Computed values

With DFT-HSE06, we obtain for Pd3SbO8 [R-3m, no. 166] a calculated band gap E_g of 0.00 eV.
Calculations on Sc2CuGa2 [C2/m, no. 12] with HISS yield a calculated band gap E_g of 0.00 eV.
With DFT-r2SCAN, we obtain for Fe3InSn2 [P6/mmm] a calculated band gap E_g of 0.00 eV.
Calculations on ZrPtAg2 [Cmcm] (on the lattice of ZrPtPd2) with DFT-HSE06 yield a calculated band gap E_g of 0.00 eV.
With DFT-HSE06, we obtain for AgIn3As2Se2 [P-4m2, no. 115] a calculated band gap E_g of 0.49 eV.
With DFT-r2SCAN, we obtain for SrRhP [P2_13, no. 198] a calculated band gap E_g of 0.00 eV.
With DFT-HSE06, we obtain for BaNb2O3(AsO4)2 [R-3m, no. 166] a calculated band gap E_g of 3.64 eV.
With DFT-HSE06, we obtain for MgCd6Se5Te2 [R3m, no. 160] a calculated band gap E_g of 0.97 eV.